First-principles data

| formula | symmetry | method | result |
|---|---|---|---|
| Y2Co3 | No. 71 | r²SCAN | log-log slope of magnetic moment versus volume 0.85; bulk modulus (K) 93.5 GPa |
| NbCoGe | No. 62 | r²SCAN | log-log slope of magnetic moment versus volume 17.8; bulk modulus (K) 189 GPa |
| MnFeRu4Ga2 | No. 123 | r²SCAN | log-log slope of magnetic moment versus volume 1.00; bulk modulus (K) 230 GPa |
| Sc8ZnGa2 | C2/m | r²SCAN | log-log slope of magnetic moment versus volume 2.29; bulk modulus (K) 64.8 GPa |
| MnSnF4 | No. 15 | r2SCAN+U | log-log slope of magnetic moment versus volume 0.01; bulk modulus (K) 64.2 GPa |
| GdTl | P4/mmm | r²SCAN | log-log slope of magnetic moment versus volume 0.07; bulk modulus (K) 56.4 GPa |
| CoRh3Pt2 | No. 12 | r²SCAN | log-log slope of magnetic moment versus volume 1.77 |
| Co8Ni3 | No. 12 | r²SCAN | log-log slope of magnetic moment versus volume 0.48; bulk modulus (K) 219 GPa |
| TiMoFe4 | No. 216 | r²SCAN | log-log slope of magnetic moment versus volume 1.41; bulk modulus (K) 163 GPa |
| Mo2CoIr5 | No. 38 | r²SCAN | log-log slope of magnetic moment versus volume 1.86; bulk modulus (K) 332 GPa |
| NaSr3RhO6 | No. 167 | r²SCAN | log-log slope of magnetic moment versus volume 0.08; bulk modulus (K) 103 GPa |
| TiV4Cr | P4/mmm | r²SCAN | log-log slope of magnetic moment versus volume 6.01; bulk modulus (K) 108 GPa |
| SrLa2Mn3O9 | P-3m1 | r2SCAN+U | log-log slope of magnetic moment versus volume 0.36; bulk modulus (K) 185 GPa |
| BaFeNiAs2 | No. 119 | r²SCAN | log-log slope of magnetic moment versus volume 0.51; bulk modulus (K) 66.2 GPa |
| PtCrTiO6 | No. 102 | r²SCAN | log-log slope of magnetic moment versus volume 1.20; bulk modulus (K) 249 GPa |
| MnCo2InN | No. 123 | r²SCAN | log-log slope of magnetic moment versus volume 0.61; bulk modulus (K) 180 GPa |